Task: estimate the r2SCAN+rVV10 result for P63/mmc Nb4AlC3(0001) on Im-3 IrP3(110).
Answer: shortest distance across 2.40 Å and interface dipole -0.21 eV

Task: estimate the r²SCAN result for a substitutional phosphorus impurity at the arsenic site (site 3 of 4) in In₂Ga₂Al₃As₇ (Cm) (sublattice concentration 1/14).
Answer: substitution energy -0.1 eV

Task: estimate the vdW-DF2 result for MgCoPb (P4/nmm).
Answer: volume 21 Å³/atom

Task: estimate the r²SCAN result for MgTi₂V (P4/mmm).
Answer: mean Bader charge (Ti) 0.10 e and mean Bader charge (V) -1.10 e

Q: What does r²SCAN give for YAg deposited on ZnO(101̄0)?
A: The interface energy is -4.64 J/m².

Task: estimate the r²SCAN result for RbKO (R3̄m).
Answer: lowest optical phonon at the zone centre (negative if imaginary) 81.63 cm⁻¹, mean lattice thermal conductivity at 300 K 1.883 W/(m K), lattice thermal conductivity across the c axis at 300 K 1.914 W/(m K), lattice thermal conductivity along the c axis at 300 K 1.820 W/(m K) and mean lattice thermal conductivity at 300 K with a single isotope of each element 1.886 W/(m K)

Q: What does HSE give for CoHfF₆ (C2/m)?
A: The sizes of the largest moments within atomic spheres (Co) is 2.65 μB.

Task: estimate the r2SCAN+rVV10 result for Cs₃CeY₂Se₆ (C2/m).
Answer: energy above hull 3 meV/atom, cohesive energy 4.67 eV/atom and density 5.00 g/cm³

Task: estimate the r²SCAN result for Dy3Rh3Ga8 (Immm).
Answer: unscreened plasma energy of free electrons 3.16 eV, least unscreened plasma energy over polarisations 2.31 eV, lowest plasmon 14.36 eV, sunlight absorbed by an opaque piece 44 %, daylight through a 10 nm film 24 % and width of hyperbolic range 0.00 eV

Task: estimate the r²SCAN result for Th2ZrB6C3 (P6/mmm).
Answer: plasma frequency 3.16 eV, rms Fermi velocity 3.95 ×10⁵ m/s, resistivity times mean free path 22.1 ×10⁻¹⁶ Ω m², lowest plasma frequency 2.96 eV, highest plasma frequency 3.53 eV and resistivity times mean free path along best axis 18.7 ×10⁻¹⁶ Ω m²

Task: estimate the r²SCAN result for K2Ti4O9 (C2/m).
Answer: mean phonon frequency (K) 121 cm-1, mean phonon frequency (Ti) 329 cm-1 and mean phonon frequency (O) 432 cm-1

Q: What does r2SCAN+rVV10 give for ordered Sn₁.₅Ge₀.₅S₃ (P2₁/m)?
A: The field gradient Vzz (Ge) is -8.27 ×10²¹ V/m², the field gradient's asymmetry (Ge) is 0.64, the quadrupole coupling size (Ge) is 39.2 MHz and the highest NQR line (Ge) is 6.31 MHz.

Task: estimate the rMS-RPBEl result for Fe₃CoPtNi₇ (Pmmm).
Answer: density of states within about 0.4 eV of the Fermi level 0.634 states/eV per atom, spin polarisation near the Fermi level -50.17 % and largest spin moment on one atom 3.039 μB

Q: What does r²SCAN give for Cu₂CrSiSe₄ (Pmn2₁) (+3.6% biaxial strain parallel to (100), zero out-of-plane strain)?
A: The density of states within about 0.4 eV of the Fermi level is 0.335 states/eV per atom, the spin polarisation near the Fermi level is 92.47 %, the largest spin moment on one atom is 3.898 μB and the mean in-plane stress, positive in tension is 4.443 GPa.

Task: estimate the r²SCAN result for LaCoCu (P21/c).
Answer: calculated band gap 0.0 eV

Task: estimate the r²SCAN result for BiScO₄ (I4₁md) (remark: without LO-TO splitting).
Answer: highest zone-center phonon 685 cm-1